Simulation summary

titanium germanide Ti2Ge3 (Cmce, #64) | r²SCAN | unit-cell volume (Z = 8) 670.8 Å³
Zr2TaCo3 intermetallic (Cm, #8) | EAM (force field) (remark: doubtful: it relaxed to a cell whose proportions differ from the given one's by over 8%) | unit-cell volume (24 atoms) 375.0 Å³
NbRh3Ga2 (P4/mmm) | HSE03 | unit-cell volume 84.74 Å³ | number of formula units Z 1 | volume per atom 14.12 Å³
Ca2Si (Pbcm) | r²SCAN | unit-cell volume (Z = 4) 359.4 Å³
Hf3SnH (Pm-3m) | HSE | unit-cell volume (5 atoms) 87.43 Å³ | volume per atom 17.49 Å³
GaRb6BAs4 (C2, #5) | r²SCAN | unit-cell volume (24 atoms) 911.2 Å³
Ba4Te3S (P2/c) | r2SCAN+rVV10 | unit-cell volume 647.2 Å³ | number of formula units Z 2
CuCoSbP (P3m1, #156) | GGA-PBE | unit-cell volume (Z = 1) 64.01 Å³
Cu3Si (tricopper silicide) (Fm-3m, #225) | GGA-PBEsol | unit-cell volume (16 atoms) 185.6 Å³
NaInTe2O6 (Pbca, #61) | r2SCAN+rVV10 | unit-cell volume (Z = 8) 1183 Å³
Ge3SSe2 (I4/mmm, #139) | GGA-PBEsol | unit-cell volume 248.7 Å³ | number of atoms in the cell 12
Pd2In3 intermetallic (P-3m1, #164) | MS2 | unit-cell volume (Z = 1) 98.30 Å³
Al5Sb3Te3 (Cm) | r2SCAN+rVV10 | unit-cell volume 665.5 Å³ | number of formula units Z 2 | volume per atom 30.25 Å³
roterbärite (BiPdCuSe3) | GGA-PBEsol | unit-cell volume (Z = 4) 526.6 Å³ | volume per atom 21.94 Å³
AlBrCl4 (P2/c) | rev-vdW-DF2 | unit-cell volume 311.2 Å³ | number of formula units Z 2
Ge4SSe3 (P4/mmm, #123) | r²SCAN | unit-cell volume 171.5 Å³ | number of atoms in the cell 8 | volume per atom 21.43 Å³
potassium lutetium telluride KLuTe2 (R-3m, #166) | r2SCAN+rVV10 | unit-cell volume (hexagonal axes) 404.3 Å³ | number of atoms in the cell 12 | volume per atom 33.69 Å³
rock-salt TiN (Fm-3m) | DFT-LDA | unit-cell volume (Z = 4) 72.60 Å³
Hf2ON2 (P2/c, #13) | r²SCAN | unit-cell volume 250.0 Å³ | number of formula units Z 4
In4GaP4Bi (Imm2, #44) | GGA-PBEsol | unit-cell volume (Z = 2) 528.2 Å³
TlGaTe2 (thallium gallium telluride) (I4/mcm, #140) | r²SCAN | unit-cell volume 508.3 Å³ | number of atoms in the cell 16
WSiC2 (Cm, #8) | r²SCAN | unit-cell volume 464.3 Å³ | number of formula units Z 10
zirconium titanium vanadium nitride Zr2Ti2VN5 (R3m, #160) | GGA-PBEsol | unit-cell volume (hexagonal axes, 30 atoms) 303.9 Å³
LiPd2Bi2 (P-6m2) | r²SCAN | unit-cell volume 99.35 Å³ | number of atoms in the cell 5
Te2O3F2 (P-1) | BEEF-vdW | unit-cell volume 229.6 Å³ | number of atoms in the cell 14
Co4NiRh2Pt2 (C2/m) | r²SCAN | unit-cell volume (18 atoms) 229.7 Å³
sodium calcium lanthanum bromide NaCaLaBr6 (P3, #143) | GGA-PBEsol | unit-cell volume 244.2 Å³ | number of atoms in the cell 9 | volume per atom 27.14 Å³
Zn2GaAl3 (P63/mmc) | r²SCAN | unit-cell volume 187.3 Å³ | number of formula units Z 2 | volume per atom 15.61 Å³
SrSc7As4S4 (Pmmm) | r²SCAN | unit-cell volume (Z = 1) 323.4 Å³
ScAu3O6 (P-1) | SCAN+rVV10 | unit-cell volume (10 atoms) 132.4 Å³
Nb (Fd-3m) | ADP (force field) | unit-cell volume (24 atoms) 448.2 Å³
sodium rhodium palladium boride Na2Rh3PdB4 (C222, #21) | r²SCAN | unit-cell volume (40 atoms) 564.0 Å³ | volume per atom 14.10 Å³